Computed values

| Compound | Space group | System | Method | γ$_{surf}$ [J/m^2] |
|---|---|---|---|---|
| Al$_{6}$WO$_{12}$ | R$\bar{3}$ | (0001)-oriented surface | r²SCAN | 0.6 |
| half-Heusler ZrNiGe | F$\bar{4}$3m | (110)-oriented surface, 4.1 Å thick film | r²SCAN+rVV10 | 2.3 |